crystal	symmetry	system	functional	remark	result
Ca(OH)Cl	P6_3mc, hexagonal	-	r2SCAN+rVV10	-	density 2.40 g/cm3; formation energy with respect to competing phases 28 meV atom⁻¹; cohesive energy per atom 4.55 eV per atom
Li2Ga2O(BO3)2	P21/m	-	HSE	-	calculated band gap 5.7 eV
PtAu2	I4/mmm, tetragonal	-	r²SCAN	-	total magnetic moment per atom 0.0 μ_B/atom
hexagonal BN	-	-	GGA-PBE	doubtful	hole conductivity effective mass (directional harmonic mean) 0.938 m_0
Rb3VO8	I-42m, tetragonal	-	PET-OMAD-S (machine-learned potential)	-	bulk modulus 34 GPa
Be3OF4	P2/m	-	HSE	-	calculated direct gap Eg^dir 10.13 eV
L10 TiGa	P4/mmm	+2.4% uniaxial strain along [001], other dimensions held	MACE-MPA-0 (machine-learned potential)	-	lowest optical phonon frequency at Γ (imaginary shown as negative) 147.4 cm⁻¹
AlB2-type NbB2	P6/mmm, hexagonal	-	GGA-PBEsol	doubtful	near-Fermi-level density of states (DOS, window half-width ≈ 0.4 eV) 0.320 states/eV per atom